Calculated properties

[PBEsol, with HSE06's band energies] CsRbS2H2 [I4/m]: electron mobility along c, where the crystal is tetragonal, trigonal or hexagonal = 45 cm²/(V s)